Computed values

[r2SCAN meta-GGA] LaCoGa6 (space group P4/mmm): D_calc = 7.15 g cm⁻³, energy relative to competing phases = 15 meV/atom, E_coh per atom = 3.64 eV atom⁻¹, total density of states (TDOS) at E_F = 0.38 per eV per atom
[r²SCAN+rVV10] Rb2TeSe4 (space group C2/m): D_calc = 4.55 g cm⁻³, E_coh per atom = 2.88 eV atom⁻¹
[r²SCAN+rVV10] amorphous Hf57Ba43 oxide (remark: a learned potential made the glass): material density = 7.23 g cm⁻³
[r²SCAN+rVV10] HgBeO2 (space group P1): D_calc = 8.21 g cm⁻³, energy relative to competing phases = 134 meV/atom, E_coh per atom = 4.18 eV atom⁻¹
[r²SCAN+U] Zn4MoO5 (space group P42/mmc): D_calc = 5.89 g cm⁻³, energy relative to competing phases = 65 meV/atom
[r2SCAN meta-GGA] Fe6Zn2C (space group P4/mmm): D_calc = 7.69 g cm⁻³
[DFT-LDA] AcSnGe (space group Cmcm): D_calc = 8.24 g cm⁻³, total density of states (TDOS) at E_F = 0.67 per eV per atom
[r²SCAN+rVV10] PdIn2SiSe6 (space group P31): D_calc = 5.27 g cm⁻³, energy relative to competing phases = 50 meV/atom, E_coh per atom = 3.59 eV atom⁻¹